C3H20N4O10 (space group Fmm2), at 1 GPa
functional: rVV10
remark: without LO-TO splitting
highest optical phonon frequency at Γ: 3390 cm⁻¹

YPd3Al2 (space group P6/mmm)
functional: HSE06
remark: without LO-TO splitting
highest optical phonon frequency at Γ: 360 cm⁻¹

BaGeV2O8 (space group C2/m)
functional: r2SCAN
remark: without LO-TO splitting
highest optical phonon frequency at Γ: 971 cm⁻¹

Na2FeH4 (space group I4/mmm)
functional: PBEsol
remark: without LO-TO splitting
highest optical phonon frequency at Γ: 1622 cm⁻¹

Ti3Mo2 (space group R-3m), -1% biaxial strain in the (0001) plane
functional: PBEsol
remark: without LO-TO splitting
highest optical phonon frequency at Γ: 252 cm⁻¹

TiSe2 (space group Pbcn), -0.8% biaxial strain in the (001) plane
functional: PET-OMAD-S (machine-learned potential)
remark: without LO-TO splitting
highest optical phonon frequency at Γ: 313 cm⁻¹

Ta3In2Se6 (space group R32)
functional: PET-MAD-S 1.6 (machine-learned potential)
remark: without LO-TO splitting
highest optical phonon frequency at Γ: 257 cm⁻¹

SrY2O4 (space group Fd-3m)
functional: r2SCAN
remark: without LO-TO splitting
highest optical phonon frequency at Γ: 563 cm⁻¹